Computed values

[HSE06 with spin–orbit coupling] lanthanum calcium oxyborate (space group Cm), holes: peak thermoelectric power factor per relaxation time at room temperature = 6.1 ×10¹⁰ W/(m K² s), peak thermoelectric power factor per relaxation time at 600 K = 11 ×10¹⁰ W/(m K² s), peak thermoelectric power factor per relaxation time at 900 K = 12 ×10¹⁰ W/(m K² s)
[r²SCAN with spin–orbit coupling] Bi2Se2S (space group Immm), holes (remark: The undoped crystal's own electrons and holes change the coefficient by 10 μV/K or more up to 10¹⁹ per cm³ at 300 K, up to 10²⁰ at 600 K and up to 10²⁰ at 900 K, and the second set's often at heavier doping and lower temperature too. Those values, of which some even have their sign reversed, hang on the gap, and on giving electrons and holes the same relaxation time. r2SCAN usually makes a gap too narrow. HSE06 gives these bands a gap of 0.10 eV): peak thermoelectric power factor per relaxation time at room temperature = 21 ×10¹⁰ W/(m K² s), peak thermoelectric power factor per relaxation time at 600 K = 55 ×10¹⁰ W/(m K² s), peak thermoelectric power factor per relaxation time at 900 K = 76 ×10¹⁰ W/(m K² s)
[HSE06 with spin–orbit coupling] Cu2MgSiS4 (space group I-42m), holes: max. power factor/τ (Seebeck magnitude ≥ 100 μV/K, T = 300 K) = 16 ×10¹⁰ W/(m K² s)
[r²SCAN with spin–orbit coupling] CIPSe (space group P-31c), electrons (remark: The undoped crystal's own electrons and holes change the coefficient by 10 μV/K or more up to 10¹⁸ per cm³ at 600 K and up to 10¹⁹ at 900 K, and the second set's often at heavier doping and lower temperature too. Those values hang on the gap, and on giving electrons and holes the same relaxation time. r2SCAN usually makes a gap too narrow): peak thermoelectric power factor per relaxation time at room temperature = 4.0 ×10¹⁰ W/(m K² s), peak thermoelectric power factor per relaxation time at 600 K = 13 ×10¹⁰ W/(m K² s), peak thermoelectric power factor per relaxation time at 900 K = 23 ×10¹⁰ W/(m K² s)
[r²SCAN with spin–orbit coupling] Li2MgSi (space group P-43m), electrons (remark: The undoped crystal's own electrons and holes change the coefficient by 10 μV/K or more up to 10¹⁹ per cm³ at 600 K and up to 10²⁰ at 900 K, and the second set's often at heavier doping and lower temperature too. Those values, of which some even have their sign reversed, hang on the gap, and on giving electrons and holes the same relaxation time. r2SCAN usually makes a gap too narrow. HSE06 gives these bands a gap of 0.49 eV): peak thermoelectric power factor per relaxation time at room temperature = 11 ×10¹⁰ W/(m K² s), peak thermoelectric power factor per relaxation time at 600 K = 28 ×10¹⁰ W/(m K² s), peak thermoelectric power factor per relaxation time at 900 K = 50 ×10¹⁰ W/(m K² s)
[r²SCAN with spin–orbit coupling] Ca4AsPO (space group I4mm), holes: peak thermoelectric power factor per relaxation time at room temperature = 8.2 ×10¹⁰ W/(m K² s), peak thermoelectric power factor per relaxation time at 600 K = 25 ×10¹⁰ W/(m K² s), peak thermoelectric power factor per relaxation time at 900 K = 42 ×10¹⁰ W/(m K² s)
[r²SCAN with spin–orbit coupling] ZnGaPS (space group R3m), holes: peak thermoelectric power factor per relaxation time at room temperature = 9.4 ×10¹⁰ W/(m K² s), peak thermoelectric power factor per relaxation time at 600 K = 31 ×10¹⁰ W/(m K² s), peak thermoelectric power factor per relaxation time at 900 K = 60 ×10¹⁰ W/(m K² s)
[r²SCAN with spin–orbit coupling] Sn3S4 (space group C2/m), electrons (remark: The undoped crystal's own electrons and holes change the coefficient by 10 μV/K or more up to 10¹⁸ per cm³ at 600 K and up to 10¹⁹ at 900 K, and the second set's often at heavier doping and lower temperature too. Those values hang on the gap, and on giving electrons and holes the same relaxation time. r2SCAN usually makes a gap too narrow. HSE06 gives these bands a gap of 0.73 eV): max. power factor/τ (Seebeck magnitude ≥ 100 μV/K, T = 300 K) = 3.5 ×10¹⁰ W/(m K² s), max. power factor/τ (Seebeck magnitude ≥ 100 μV/K, T = 600 K) = 39 ×10¹⁰ W/(m K² s)
[r²SCAN with spin–orbit coupling] GeSb2Se4 (space group R3m), holes (remark: The undoped crystal's own electrons and holes change the coefficient by 10 μV/K or more up to 10¹⁹ per cm³ at 300 K, up to 10²⁰ at 600 K and up to 10²⁰ at 900 K, and the second set's often at heavier doping and lower temperature too. Those values, of which some even have their sign reversed, hang on the gap, and on giving electrons and holes the same relaxation time. r2SCAN usually makes a gap too narrow. HSE06 gives these bands a gap of 0.08 eV): peak thermoelectric power factor per relaxation time at room temperature = 6.7 ×10¹⁰ W/(m K² s), peak thermoelectric power factor per relaxation time at 600 K = 17 ×10¹⁰ W/(m K² s), peak thermoelectric power factor per relaxation time at 900 K = 26 ×10¹⁰ W/(m K² s)
[HSE06 with spin–orbit coupling] Cu2ZnSnSe3S (space group Cm), electrons: max. power factor/τ (Seebeck magnitude ≥ 100 μV/K, T = 300 K) = 1.2 ×10¹⁰ W/(m K² s), max. power factor/τ (Seebeck magnitude ≥ 100 μV/K, T = 600 K) = 4.3 ×10¹⁰ W/(m K² s), max. power factor/τ (Seebeck magnitude ≥ 100 μV/K, T = 900 K) = 21 ×10¹⁰ W/(m K² s)
[r²SCAN with spin–orbit coupling] dicalcium magnesium disilicate (space group P-42_1m), electrons: peak thermoelectric power factor per relaxation time at room temperature = 2.9 ×10¹⁰ W/(m K² s), peak thermoelectric power factor per relaxation time at 600 K = 8.0 ×10¹⁰ W/(m K² s), peak thermoelectric power factor per relaxation time at 900 K = 14 ×10¹⁰ W/(m K² s)
[r²SCAN with spin–orbit coupling] NaCdSb (space group Pnma), electrons (remark: The undoped crystal's own electrons and holes change the coefficient by 10 μV/K or more up to 10¹⁹ per cm³ at 600 K and up to 10¹⁹ at 900 K, and the second set's often at heavier doping and lower temperature too. Those values hang on the gap, and on giving electrons and holes the same relaxation time. r2SCAN usually makes a gap too narrow. HSE06 gives these bands a gap of 0.43 eV): peak thermoelectric power factor per relaxation time at 600 K = 26 ×10¹⁰ W/(m K² s), peak thermoelectric power factor per relaxation time at 900 K = 55 ×10¹⁰ W/(m K² s)
[r²SCAN with spin–orbit coupling] In2ZrBr6 (space group P4/mnc), electrons: peak thermoelectric power factor per relaxation time at room temperature = 9.5 ×10¹⁰ W/(m K² s), peak thermoelectric power factor per relaxation time at 600 K = 19 ×10¹⁰ W/(m K² s), peak thermoelectric power factor per relaxation time at 900 K = 22 ×10¹⁰ W/(m K² s)
[r²SCAN with spin–orbit coupling] Zr2FePdSb2 (space group I-42d), electrons (remark: The undoped crystal's own electrons and holes change the coefficient by 10 μV/K or more up to 10¹⁸ per cm³ at 600 K and up to 10¹⁹ at 900 K, and the second set's often at heavier doping and lower temperature too. Those values hang on the gap, and on giving electrons and holes the same relaxation time. HSE06 gives these bands a gap of 1.12 eV): peak thermoelectric power factor per relaxation time at room temperature = 7.5 ×10¹⁰ W/(m K² s), peak thermoelectric power factor per relaxation time at 600 K = 24 ×10¹⁰ W/(m K² s), peak thermoelectric power factor per relaxation time at 900 K = 45 ×10¹⁰ W/(m K² s)
[r²SCAN with spin–orbit coupling] MgGaAlTe3Se (space group P1), electrons: max. power factor/τ (Seebeck magnitude ≥ 100 μV/K, T = 300 K) = 2.8 ×10¹⁰ W/(m K² s), max. power factor/τ (Seebeck magnitude ≥ 100 μV/K, T = 600 K) = 13 ×10¹⁰ W/(m K² s)
[r²SCAN with spin–orbit coupling] CsHSi2O5 (space group Pnma), holes (remark: The holes are so heavy that they may hop rather than move in bands, which the calculation assumes): peak thermoelectric power factor per relaxation time at room temperature = 6.7 ×10¹⁰ W/(m K² s)